SnZn$_{3}$Se$_{3}$Te in P3m1 | r2SCAN | unit cell volume (8 atoms): 215.3 Å³
IrRu$_{8}$ in C2/m | PBEsol | unit cell volume: 241.9 Å³ | number of atoms in the cell: 18
KAuH3 in I4/mmm | vdW-DF2 | unit cell volume (Z = 4): 323.3 Å³ | volume per atom: 16.16 Å³
Sr$_{2}$CuInO$_{3}$S in P4/nmm | r2SCAN | unit cell volume (16 atoms): 259.7 Å³ | volume per atom: 16.23 Å³
HoTiSi in P4/nmm | r2SCAN | unit cell volume (Z = 2): 121.8 Å³ | volume per atom: 20.30 Å³
hexagonal close-packed platinum | AM05 | unit cell volume: 30.05 Å³ | number of atoms in the cell: 2 | volume per atom: 15.03 Å³
MgRh$_{2}$Sn$_{4}$ in R$\bar{3}$m | r2SCAN | unit cell volume (hexagonal axes): 459.9 Å³ | number of atoms in the cell: 21
AgCd2AlO4 in I-42m | HSE06 | unit cell volume: 230.5 Å³ | number of formula units Z: 2
Ag$_{9}$GaS$_{6}$ in P2$_{1}$3 | r2SCAN+rVV10 | unit cell volume: 1263 Å³ | number of formula units Z: 4
NaCl-type lanthanum arsenide | r2SCAN+rVV10 | unit cell volume (8 atoms): 235.6 Å³
Dy$_{2}$Cr$_{3}$Mn$_{9}$Ge$_{12}$ in P2 | PBE | unit cell volume (26 atoms): 378.8 Å³
Ni$_{3}$ZnSi in Pm$\bar{3}$m | SevenNet-0 (machine-learned potential) | unit cell volume (Z = 1): 80.88 Å³
O2-LiCoO2 in P63mc | LDA+U | unit cell volume: 62.50 Å³ | number of atoms in the cell: 8 | volume per atom: 7.812 Å³
In$_{2}$B in Immm | r2SCAN | unit cell volume (Z = 10): 613.2 Å³
BaSc$_{2}$SnO$_{6}$ in R32 | MACE-MPA-0+D3(BJ) (machine-learned potential) | unit cell volume (hexagonal axes): 411.6 Å³ | number of atoms in the cell: 30
Al$_{4}$GaP$_{3}$As$_{2}$ in Cm | PBEsol | unit cell volume: 426.6 Å³ | number of atoms in the cell: 20
AgPN2 in I-42d | PET-OMat-S (machine-learned potential) | unit cell volume: 180.4 Å³ | number of atoms in the cell: 16
Zn$_{2}$Hg$_{2}$Se$_{2}$STe in Pm | r2SCAN | unit cell volume: 211.5 Å³ | number of atoms in the cell: 8
Li$_{2}$HgSiSe$_{4}$ in I$\bar{4}$2m | r2SCAN+rVV10 | unit cell volume (Z = 2): 377.0 Å³
Co$_{2}$Al$_{13}$Cd in Amm2 | PBE | unit cell volume (Z = 2): 529.7 Å³ | volume per atom: 16.55 Å³
NbWS$_{4}$ in P$\bar{6}$m2 | LDA | unit cell volume: 105.5 Å³ | number of formula units Z: 1 | volume per atom: 17.59 Å³
iron mononitride in I4/mmm | r2SCAN | unit cell volume: 35.72 Å³ | number of atoms in the cell: 4
VPd in P4/mmm | optB86b-vdW | unit cell volume (Z = 1): 27.70 Å³ | volume per atom: 13.85 Å³
Fr2LuAgI3Br3 in Fmm2 | r2SCAN | unit cell volume (40 atoms): 1584 Å³ | volume per atom: 39.59 Å³